r²SCAN gives In3Al2P2As3 (space group Cm) a conventional cell volume of 501.0 Å³ and a number of formula units Z of 2.
r²SCAN gives Ba3FeMo2O9 (barium iron molybdenum oxide) (space group P4/mmm) a cell volume V (Z = 1) of 197.2 Å³.
r²SCAN predicts that Ag5Hg4P8Cl5 (space group C2/m) has a unit cell volume of 977.7 Å³ and a number of atoms in the cell of 44.
r2SCAN+U gives LiNiRuO4 (lithium nickel ruthenium oxide) (space group Imma) a conventional cell volume (Z = 4) of 297.6 Å³ and a volume per atom of 10.63 Å³.
r2SCAN+U gives BiGaO3 (bismuth gallium oxide) (space group Cm) a cell volume V of 285.8 Å³, a number of formula units Z of 4 and a volume per atom of 14.29 Å³.
rVV10 predicts that Cd4Sb3AsBr4 (space group Cm) has a unit-cell volume of 744.3 Å³ and a number of atoms in the cell of 24.
LDA predicts that C9H6FNO3Te (space group P-1) has a volume of the conventional unit cell (42 atoms) of 416.1 Å³.
r²SCAN gives GaAl4Sb5 (gallium aluminum antimonide) (space group Imm2) a unit cell volume of 586.4 Å³, a number of atoms in the cell of 20 and a volume per atom of 29.32 Å³.
EAM (force field) gives the Co-Ni compound Co3Ni (space group P-6m2) a unit cell volume (4 atoms) of 44.34 Å³.
r²SCAN predicts that Li2SnSe3 (lithium tin selenide) (space group Cc) has a cell volume V (Z = 4) of 618.0 Å³.
mBEEF predicts that the Hf-Nb compound HfNb5 (space group Cmmm) has a unit cell volume (12 atoms) of 216.8 Å³ and a volume per atom of 18.07 Å³.
r2SCAN+rVV10 gives MnSnS2 (manganese tin sulfide) (space group Pmn21) a unit cell volume (32 atoms) of 735.7 Å³.
HSEsol predicts that BaCu2Ni (space group R3m) has a cell volume V (hexagonal axes) of 241.5 Å³, a number of atoms in the cell of 12 and a volume per atom of 20.13 Å³.
PBEsol predicts that Na2H4InO4I (space group P4/nmm) has a volume of the conventional unit cell (Z = 2) of 343.3 Å³.
PBEsol gives Ca2ZrTiN4 (space group P4mm) a cell volume of 115.3 Å³ and a number of formula units Z of 1.
r2SCAN+rVV10 gives NaTiSe2 (sodium titanium selenide) (space group R-3m) a cell volume V (hexagonal axes) of 250.4 Å³ and a number of atoms in the cell of 12.
PET-MAD-S 1.6 (machine-learned potential) predicts that Zn4S2SeTe (space group I-4) has a unit cell volume of 358.3 Å³ and a number of atoms in the cell of 16.
PET-MAD-S 1.6 (machine-learned potential) predicts that HfSb2 (hafnium antimonide) (space group P4/nmm) has a cell volume V (6 atoms) of 145.1 Å³ and a volume per atom of 24.19 Å³.
rev-vdW-DF2 gives WF5 (space group C2/m) a cell volume V of 663.6 Å³ and a number of atoms in the cell of 48.
PBE predicts that the W-Mo compound WMo2 (space group I4/mmm) has a cell volume V of 95.62 Å³ and a number of formula units Z of 2.
r²SCAN gives Na2Pb2O3 (sodium lead oxide) (space group R3c) a cell volume V (hexagonal axes, 42 atoms) of 794.6 Å³.
r2SCAN-L gives the Mo-Ga compound Mo2Ga (space group I4/mmm) a unit cell volume of 92.47 Å³ and a number of atoms in the cell of 6.
r2SCAN+U predicts that Li5Ni2O2F5 (space group I4/mmm) has a cell volume (Z = 2) of 238.6 Å³.
r²SCAN predicts that CaBe2P2 (calcium beryllium phosphide) (space group P-3m1) has a unit cell volume of 80.10 Å³, a number of atoms in the cell of 5 and a volume per atom of 16.02 Å³.